Crystal & Symmetry & Theory & Real part ε_1 of the complex permittivity for 633 nm light & Optical dielectric constant (imaginary part, 633 nm) \\
\hline
orthorhombic Ni5BaP2 & Immm & r2SCAN & 0.11 & 16 \\
Sr3Ru4Sn4 & I-43m & r2SCAN & 0.00 & 12 \\
monoclinic InIr2Y2 & C2/c & r2SCAN & 5.5 & 18 \\
hexagonal Sn2Pd6Ge & P-62m & r2SCAN & 3.0 & 27 \\
MgAg4Sn & Cmmm & r2SCAN & -12 & 19 \\
tetragonal Fe5Mn2V & I4/mmm & r2SCAN & -0.22 & 24 \\
tetragonal Rh5Mg2B3 & P4/mbm & r2SCAN & 3.9 & 15 \\
orthorhombic GaAuAg4 & Amm2 & r2SCAN & -21 & 10 \\